First-principles data

Within r2SCAN meta-GGA, CdHg₂Zn₂S₅ (space group C222₁, orthorhombic) is found to have an enthalpy of formation of -0.61 eV atom⁻¹.

Within r2SCAN meta-GGA, La₃Mg₂Pd₆ (space group Im3̄m, cubic) is found to have a La magnetic moment of 0.09 μ_B.

Gd2O2BrCl (space group P4mm) was studied in r2SCAN+rVV10, where its formation energy relative to the convex hull equals 9 meV/atom, its E_coh equals 6.18 eV atom⁻¹ and its theoretical density equals 6.94 g/cm³.

An Au dopant on a Zn site in Mg₂CdZn₂Te₅ (space group I4̄m2, tetragonal) was studied in r2SCAN+rVV10, against HSE06's band edges, where its energy of the defect's acceptor level (E_VBM = 0) equals 0.76 eV and its depth of the defect's deepest level from the nearer band edge equals 0.76 eV.

Electron carriers in potassium pentafluoroantimonate (space group Cmcm, orthorhombic) was studied in HSE06 with spin–orbit coupling, where its Seebeck coefficient (1e+18 cm⁻³ doping, 600 K) equals -674 μV/K, its Seebeck coefficient (1e+19 cm⁻³ doping, 600 K) equals -476 μV/K, its Seebeck coefficient (1e+20 cm⁻³ doping, 600 K) equals -284 μV/K and its Seebeck coefficient (1e+21 cm⁻³ doping, 600 K) equals -132 μV/K.

Lu3BiO3 (space group C2/m) (at 300 K) was studied in r2SCAN meta-GGA, where its wavenumber below which modes carry 50% of the heat in a polycrystal with 100 nm grains equals 67 cm-1 and its wavenumber below which modes carry 90% of the heat in a polycrystal with 100 nm grains equals 229 cm-1.

Within r2SCAN meta-GGA, MnCoAl5 (space group P4/mmm) is found to have an interband part of Im ε(ω) at a photon energy of 0.5 eV of 30, an interband part of Im ε(ω) at a photon energy of 0.75 eV of 21, an interband part of Im ε(ω) at a photon energy of 1 eV of 26, an interband part of Im ε(ω) at a photon energy of 1.25 eV of 23, an interband part of Im ε(ω) at a photon energy of 1.5 eV of 23 and an interband part of Im ε(ω) at a photon energy of 2 eV of 20.

ruthenium(IV) sulfide (space group Pnnm, orthorhombic) (at 600 kelvin) was studied in r2SCAN meta-GGA, where its Λ_median of heat-carrying phonons equals 36 nm, its κ-weighted median phonon speed equals 4.0 km s⁻¹ and its median lifetime of heat-carrying phonons equals 8.5 ps.

Within r2SCAN meta-GGA, La₂Ru₂Ge₂B (space group C2/m, monoclinic) is found to have a plasma frequency of 2.61 eV, a Fermi-surface rms average of vF of 3.44 ×10⁵ m/s, a product of electrical resistivity ρ and carrier mean free path λ of 27.1 ×10⁻¹⁶ Ω m², a minimum unscreened plasma frequency of 2.08 eV, a ħω_p (max) of 2.96 eV and a ρ0λ along the best axis of 21.6 ×10⁻¹⁶ Ω m².

In₃BN₄ (space group P4̄3m, cubic) was studied in HISS, where its calculated band gap Eg equals 1.65 eV.

Within r2SCAN+U, KTl₂NpBr₆ (space group P2₁/c, monoclinic) is found to have a per-atom electron population of the occupied Np(5f) states of 4.2, a DOS-weighted average of E − E_VBM over occupied Np 5f states of -0.32 eV, a per-atom electron population of the occupied Br(4p) states of 5.4 and a DOS-weighted average of E − E_VBM over occupied Br 4p states of -2.35 eV.

Co₂RhSn₃ (space group Cmmm, orthorhombic) was studied in r2SCAN meta-GGA, where its cell volume per atom equals 18.0 Å³/atom.

Within r2SCAN meta-GGA, HfZrTi2N4 (space group P2/m) is found to have a per-atom electron population of the occupied Hf(5d) states of 2.3, a centroid of the occupied Hf 5d PDOS (EF = 0) of -4.96 eV, a per-atom electron population of the occupied Zr(4d) states of 2.4, a centroid of the occupied Zr 4d PDOS (EF = 0) of -4.59 eV, a per-atom electron population of the occupied Ti(3d) states of 2.5 and a centroid of the occupied Ti 3d PDOS (EF = 0) of -3.67 eV.

Within r2SCAN, from the optical spectrum, SrMgPd (space group P2₁/c, monoclinic) is found to have a Drude plasma energy ħω_p of 3.78 eV.

Ba₃MoO₆ (space group C2/m, monoclinic) ((010) biaxial strain, ε = +1%) was studied in PET-MAD-S 1.6 (machine-learned potential), where its cell volume per atom equals 17.0 Å³/atom.

Interstitial S (Sᵢ) diffusion in boron nitride (zinc-blende, q = 0) was studied in RPA+ on HSE06's orbitals (remark: this method missed its lab check), where its three-dimensional diffusion barrier equals 4.78 eV.